DFT results

According to G0W0 from HSE06 with spin-orbit coupling, Ba2Ge (barium germanide) (Pnma) has an inversion energy by G0W0 (negative if inverted) of 0.47 eV, a margin of the class by G0W0 of 0.47 eV and a lasting inversion energy by G0W0 of 0.47 eV.